CaCdUF8 (No. 119) by HSE06 => theoretical least direct gap 3.47 eV
ScMgB (No. 164) by r2SCAN => shear modulus 57.1 GPa, Young's modulus 137 GPa, Poisson ratio 0.20, density 2.66 g/cm³, hydrostatic bulk modulus 74.8 GPa, universal anisotropy index 1.6